We ran r²SCAN+rVV10 on PaS3 in P21/m and found that its 6d orbital population per Pa atom (occupied states) is 2.7, its 5f orbital population per Pa atom (occupied states) is 1.6, its centroid of the occupied Pa 5f PDOS (E$_{VBM}$ = 0) is -1.60 eV, its 3p orbital population per S atom (occupied states) is 4.2 and its centroid of the occupied S 3p PDOS (E$_{VBM}$ = 0) is -2.38 eV.

When ThTi2O6 in C2/c is calculated with r2SCAN meta-GGA, the 6d orbital population per Th atom (occupied states) is 1.3, the centroid of the occupied Th 6d PDOS (E$_{VBM}$ = 0) is -2.96 eV, the 5f orbital population per Th atom (occupied states) is 0.6, the centroid of the occupied Th 5f PDOS (E$_{VBM}$ = 0) is -1.81 eV, the 3d orbital population per Ti atom (occupied states) is 1.9 and the centroid of the occupied Ti 3d PDOS (E$_{VBM}$ = 0) is -2.88 eV.

When C$_{14}$H$_{14}$CdN$_2$O$_5$S$_2$ in No. 15 is calculated with r²SCAN+rVV10, the 2p orbital population per N atom (occupied states) is 3.7, the centroid of the occupied N 2p PDOS (E$_{VBM}$ = 0) is -4.39 eV, the 1s orbital population per H atom (occupied states) is 0.6, the centroid of the occupied H 1s PDOS (E$_{VBM}$ = 0) is -5.98 eV, the 4d orbital population per Cd atom (occupied states) is 10 and the centroid of the occupied Cd 4d PDOS (E$_{VBM}$ = 0) is -6.23 eV.

When MgMn$_4$GaC$_2$ in No. 187 is calculated with r2SCAN meta-GGA, the 2p orbital population per C atom (occupied states) is 3.4 and the E$_F$-referenced center of mass of the occupied C 2p partial DOS is -5.30 eV.

When Li$_2$In$_2$GeS$_6$ in No. 9 is calculated with r2SCAN meta-GGA, the 5s orbital population per In atom (occupied states) is 0.9, the centroid of the occupied In 5s PDOS (E$_{VBM}$ = 0) is -5.68 eV, the 5p orbital population per In atom (occupied states) is 1.5, the 4s orbital population per Ge atom (occupied states) is 1.2, the centroid of the occupied Ge 4s PDOS (E$_{VBM}$ = 0) is -9.58 eV and the 4p orbital population per Ge atom (occupied states) is 2.2.

When TeSeO$_4$ in No. 9 is calculated with r2SCAN meta-GGA, the 5s orbital population per Te atom (occupied states) is 1.5, the centroid of the occupied Te 5s PDOS (E$_{VBM}$ = 0) is -8.49 eV, the 5p orbital population per Te atom (occupied states) is 1.8, the centroid of the occupied Te 5p PDOS (E$_{VBM}$ = 0) is -4.96 eV, the 4p orbital population per Se atom (occupied states) is 2.1 and the centroid of the occupied Se 4p PDOS (E$_{VBM}$ = 0) is -5.13 eV.

When YScSe$_3$ in No. 44 is calculated with r²SCAN+rVV10, the 4d orbital population per Y atom (occupied states) is 1.8, the 3d orbital population per Sc atom (occupied states) is 1.6, the 4p orbital population per Se atom (occupied states) is 4.7 and the centroid of the occupied Se 4p PDOS (E$_{VBM}$ = 0) is -2.13 eV.

We ran r²SCAN+rVV10 on Np$_2$O$_3$Cl$_4$ in No. 2 and found that its 6d orbital population per Np atom (occupied states) is 1.6, its centroid of the occupied Np 6d PDOS (E$_{VBM}$ = 0) is -3.52 eV, its 5f orbital population per Np atom (occupied states) is 3.6, its centroid of the occupied Np 5f PDOS (E$_{VBM}$ = 0) is -1.34 eV, its 2p orbital population per O atom (occupied states) is 4.4 and its centroid of the occupied O 2p PDOS (E$_{VBM}$ = 0) is -3.17 eV.